We ran HISS+SOC on YPdAl₅ (P4/mmm) (+1% uniaxial strain parallel to [100]) and found that its volume is 18.2 Å³/atom. We ran r²SCAN on Sc₂Pd₂Si (C2/c) and found that its interband ε2 (0.5 eV) is 59, its interband ε2 (0.75 eV) is 45, its interband ε2 (1 eV) is 39, its interband ε2 (1.25 eV) is 34, its interband ε2 (1.5 eV) is 26 and its interband ε2 (2 eV) is 16. When Ti₄In₂BN (P3̄m1) is calculated with r²SCAN, the formation energy is -0.83 eV/atom. When the (107) surface of Sr₂Cu₆P₅ (I4/mmm) is calculated with r²SCAN, the work function is 3.78 eV. We ran r²SCAN+rVV10 on Se₀.₂₉Ge₀.₂₇Te₀.₂₆In₀.₁₈ glass (remark: a learned potential made the glass) and found that its density is 5.324 g/cm³, its Young's modulus is 28.083 GPa, its mean coordination is 3.210, its mean bond length is 2.681 Å and its formation energy is -0.213 eV/atom. We ran r²SCAN on Ba4Cu3O6Se (Im-3m) and found that its shear modulus is 50.2 GPa, its Young's modulus is 128 GPa, its Poisson ratio is 0.28, its density is 6.29 g/cm³, its hydrostatic bulk modulus is 97.6 GPa and its universal anisotropy index is 0.01. We ran SevenNet-0 (machine-learned potential) on Y₄CoCuS₂ (Amm2) (-1.5% biaxial strain parallel to (001)) and found that its volume is 20.8 Å³/atom. We ran r²SCAN on stronadelphite (Sr₅(PO₄)₃F) (at a temperature of 300 K) and found that its cubic forces at classical thermal displacements percent of harmonic is 14, its four phonon percent of heat carrying phonons scattering is 19 and its tunnelling percent of conductivity is 35. We ran r²SCAN on a substitutional Co impurity at the Si site (site 3 of 3) in Si₄GeSn₃ (Pmm2) (1 out of 16) and found that its lattice constant a is 4.129 Å, its lattice constant b is 8.220 Å, its lattice constant c is 5.907 Å, its mean distance from the doped site to its 4 nearest neighbours is 2.335 Å and its change in volume per atom is -1.701 %. We ran r²SCAN on infinite-layer CaCuO₂ (+3% (100) biaxial strain, out-of-plane dimension fixed) and found that its lowest optical phonon at the zone centre (negative if imaginary) is 91.69 cm⁻¹. We ran r²SCAN on Ho3Cu4Sn4 (C2/m) and found that its unscreened plasma energy of free electrons is 3.16 eV, its least unscreened plasma energy over polarisations is 2.51 eV, its lowest plasmon is 14.29 eV, its sunlight absorbed by an opaque piece is 49 %, its daylight through a 10 nm film is 23 % and its width of hyperbolic range is 0.00 eV. We ran PBEsol on Al₃MoRu₂ (P4/mmm) and found that its elastic constant C33 is 282.3 GPa, its elastic constant C44 is 134.0 GPa, its Poisson's ratio (Hill average) is 0.286, its longitudinal speed of sound in a polycrystal is 6.684 km/s, its transverse speed of sound in a polycrystal is 3.659 km/s and its elastic Debye temperature is 506.8 K.